PET-OMAD-S (machine-learned potential) predicts that SrSe2 (space group C2/c) has a unit cell volume (12 atoms) of 334.8 Å³. r²SCAN gives CoCu2Al4 (space group R-3m) a cell volume (hexagonal axes, 21 atoms) of 280.1 Å³. HSE06 gives B5PAs2Sb2 (space group No. 44) a cell volume V of 295.5 Å³ and a number of atoms in the cell of 20. r²SCAN predicts that inverse spinel Mg2SnO4 (space group Imma) has a conventional cell volume (28 atoms) of 322.6 Å³ and a volume per atom of 11.52 Å³. r²SCAN predicts that AlTi2N (space group No. 166) has a unit cell volume (hexagonal axes) of 158.2 Å³ and a number of formula units Z of 3. r2SCAN+rVV10 predicts that Si2O3S (space group No. 12) has a unit-cell volume (Z = 24) of 3015 Å³. PBEsol predicts that FrK3I4 (space group Cmmm) has a volume of the unit cell (16 atoms) of 754.3 Å³. r2SCAN+rVV10 gives NiMg5 (space group No. 123) a cell volume V (Z = 1) of 115.5 Å³.